| Formula | Space group | Theory | Remark | Result |
|---|---|---|---|---|
| Mg3Pd2PtGa3 | P-62m | r2SCAN | - | single-crystal elastic constant C11 135 GPa; single-crystal elastic constant C12 88.8 GPa; single-crystal elastic constant C13 98.0 GPa; single-crystal elastic constant C33 103 GPa; single-crystal elastic constant C44 49.0 GPa |
| orthorhombic GaPdIrMg | Pmmm, orthorhombic | r2SCAN | - | single-crystal elastic constant C11 269 GPa; single-crystal elastic constant C12 140 GPa; single-crystal elastic constant C13 122 GPa; single-crystal elastic constant C22 310 GPa; single-crystal elastic constant C23 85.0 GPa; single-crystal elastic constant C33 264 GPa |
| fluorite-type YH2 | - | r2SCAN | - | single-crystal elastic constant C11 139 GPa; single-crystal elastic constant C12 58.4 GPa; single-crystal elastic constant C44 74.9 GPa |
| Mn3RuN | Pmmm | r2SCAN | - | single-crystal elastic constant C44 108 GPa; single-crystal elastic constant C55 72.7 GPa; single-crystal elastic constant C66 116 GPa |
| monoclinic Fe4LuBaO7 | P21, monoclinic | r2SCAN+U | - | single-crystal elastic constant C46 -2.7 GPa |
| monoclinic SnP2O7 | P21/c, monoclinic | r2SCAN | - | single-crystal elastic constant C44 31.7 GPa; single-crystal elastic constant C55 35.2 GPa; single-crystal elastic constant C66 49.9 GPa; single-crystal elastic constant C15 8.2 GPa; single-crystal elastic constant C25 -3.4 GPa; single-crystal elastic constant C35 -2.0 GPa |
| monoclinic ordered Bi2Te1.5Se1.5 | Cm, monoclinic | r2SCAN+rVV10 | - | single-crystal elastic constant C46 7.4 GPa |
| monoclinic CoTi2O10P2 | P21/c, monoclinic | r2SCAN+U | - | single-crystal elastic constant C44 69.1 GPa; single-crystal elastic constant C55 57.2 GPa; single-crystal elastic constant C66 73.6 GPa; single-crystal elastic constant C15 30.5 GPa; single-crystal elastic constant C25 19.3 GPa; single-crystal elastic constant C35 15.6 GPa |
| orthorhombic Ag4Sr3Sb4 | Immm, orthorhombic | r2SCAN+rVV10 | - | single-crystal elastic constant C44 30.5 GPa; single-crystal elastic constant C55 25.6 GPa; single-crystal elastic constant C66 39.4 GPa |
| monoclinic VCa2BaF8 | P2/m, monoclinic | r2SCAN+U | - | single-crystal elastic constant C46 -1.4 GPa |
| YMn4Si2 | Cmmm | r2SCAN | - | single-crystal elastic constant C44 92.1 GPa; single-crystal elastic constant C55 79.2 GPa; single-crystal elastic constant C66 115 GPa |
| hexagonal Bi2Sn3PdCa3 | P-62m, hexagonal | r2SCAN+rVV10 | elastically unstable | single-crystal elastic constant C11 47.1 GPa; single-crystal elastic constant C12 80.8 GPa; single-crystal elastic constant C13 25.7 GPa; single-crystal elastic constant C33 99.8 GPa; single-crystal elastic constant C44 12.4 GPa |
| rhombohedral ordered Sr2NI0.5Br0.5 | R-3m, rhombohedral | r2SCAN+rVV10 | - | single-crystal elastic constant C11 97.0 GPa; single-crystal elastic constant C12 31.0 GPa; single-crystal elastic constant C13 26.9 GPa; single-crystal elastic constant C33 91.2 GPa; single-crystal elastic constant C44 29.6 GPa; single-crystal elastic constant C14 -7.1 GPa |
| Ba2Y(BO3)2Cl | P21/m | r2SCAN | - | single-crystal elastic constant C46 -18.1 GPa |
| HgZnS2 | R3m | r2SCAN | - | single-crystal elastic constant C11 95.0 GPa; single-crystal elastic constant C12 47.0 GPa; single-crystal elastic constant C13 47.9 GPa; single-crystal elastic constant C33 123 GPa; single-crystal elastic constant C44 19.8 GPa; single-crystal elastic constant C14 -8.8 GPa |
| orthorhombic CdPtCa | Pnma, orthorhombic | r2SCAN | - | single-crystal elastic constant C44 37.1 GPa; single-crystal elastic constant C55 23.2 GPa; single-crystal elastic constant C66 29.2 GPa |
| monoclinic MgNi3P4O14 | P21/c, monoclinic | r2SCAN+U | - | single-crystal elastic constant C11 154 GPa; single-crystal elastic constant C12 71.5 GPa; single-crystal elastic constant C13 87.9 GPa; single-crystal elastic constant C22 196 GPa; single-crystal elastic constant C23 96.3 GPa; single-crystal elastic constant C33 232 GPa |
| SrPtZn2 | Cmcm | r2SCAN | - | single-crystal elastic constant C44 19.3 GPa; single-crystal elastic constant C55 25.1 GPa; single-crystal elastic constant C66 20.6 GPa |
| monoclinic GeTe2 | C2/c, monoclinic | r2SCAN+rVV10 | elastically unstable | single-crystal elastic constant C44 3.0 GPa; single-crystal elastic constant C55 19.3 GPa; single-crystal elastic constant C66 10.3 GPa; single-crystal elastic constant C15 -10.9 GPa; single-crystal elastic constant C25 4.8 GPa; single-crystal elastic constant C35 -16.2 GPa |
| triclinic AuCuF5 | P-1, triclinic | r2SCAN | - | single-crystal elastic constant C11 166 GPa; single-crystal elastic constant C12 23.8 GPa; single-crystal elastic constant C13 28.4 GPa; single-crystal elastic constant C22 37.8 GPa; single-crystal elastic constant C23 33.3 GPa; single-crystal elastic constant C33 73.0 GPa |
| triclinic MgFe4P4O16 | P-1, triclinic | r2SCAN+U | - | single-crystal elastic constant C11 133 GPa; single-crystal elastic constant C12 35.0 GPa; single-crystal elastic constant C13 61.8 GPa; single-crystal elastic constant C22 49.5 GPa; single-crystal elastic constant C23 22.4 GPa; single-crystal elastic constant C33 91.2 GPa |
| monoclinic In3Pt7 | C2/m, monoclinic | r2SCAN | - | single-crystal elastic constant C44 65.7 GPa; single-crystal elastic constant C55 41.3 GPa; single-crystal elastic constant C66 70.1 GPa; single-crystal elastic constant C15 11.3 GPa; single-crystal elastic constant C25 9.1 GPa; single-crystal elastic constant C35 -9.0 GPa |
| cobaltite (CoAsS) | - | r2SCAN | - | single-crystal elastic constant C44 102 GPa; single-crystal elastic constant C55 101 GPa; single-crystal elastic constant C66 104 GPa |
| CaAl2Si6O16 | P1 | r2SCAN | - | single-crystal elastic constant C45 1.6 GPa; single-crystal elastic constant C46 -8.3 GPa; single-crystal elastic constant C56 -0.3 GPa |
| La2AuAl7 | P4mm | r2SCAN | - | single-crystal elastic constant C11 130 GPa; single-crystal elastic constant C12 47.1 GPa; single-crystal elastic constant C13 61.9 GPa; single-crystal elastic constant C33 140 GPa; single-crystal elastic constant C44 56.8 GPa; single-crystal elastic constant C66 51.3 GPa |
| La5YP6 | C2/m | r2SCAN+rVV10 | - | single-crystal elastic constant C46 17.9 GPa |
| triclinic C12H18N2O3S | P-1, triclinic | r2SCAN+rVV10 | - | single-crystal elastic constant C45 -0.9 GPa; single-crystal elastic constant C46 3.7 GPa; single-crystal elastic constant C56 0.5 GPa |
| FeB-type TiSi | Pnma, orthorhombic | r2SCAN | - | single-crystal elastic constant C11 234 GPa; single-crystal elastic constant C12 114 GPa; single-crystal elastic constant C13 82.5 GPa; single-crystal elastic constant C22 291 GPa; single-crystal elastic constant C23 78.9 GPa; single-crystal elastic constant C33 326 GPa |
| Y2MnFeO6 | P21/c | r2SCAN+U | - | single-crystal elastic constant C11 289 GPa; single-crystal elastic constant C12 134 GPa; single-crystal elastic constant C13 122 GPa; single-crystal elastic constant C22 273 GPa; single-crystal elastic constant C23 121 GPa; single-crystal elastic constant C33 296 GPa |
| triclinic C10H8O5 | P-1, triclinic | r2SCAN+rVV10 | - | single-crystal elastic constant C24 -8.8 GPa; single-crystal elastic constant C25 -6.0 GPa; single-crystal elastic constant C26 13.4 GPa; single-crystal elastic constant C34 5.9 GPa; single-crystal elastic constant C35 -6.0 GPa; single-crystal elastic constant C36 -5.2 GPa |
| Sr-åkermanite (Sr2MgSi2O7) | P-421m | r2SCAN | - | single-crystal elastic constant C11 162 GPa; single-crystal elastic constant C12 72.5 GPa; single-crystal elastic constant C13 59.2 GPa; single-crystal elastic constant C33 151 GPa; single-crystal elastic constant C44 43.7 GPa; single-crystal elastic constant C66 59.1 GPa |
| monoclinic Sb3O4F | Cc, monoclinic | r2SCAN+rVV10 | elastically unstable | single-crystal elastic constant C46 -6.2 GPa |